DFT results

crystal; space group; method; cell volume [Å³]; number of atoms in the cell
KAg2CuO2; I4/mmm; DFT (PBEsol); 193.9; 12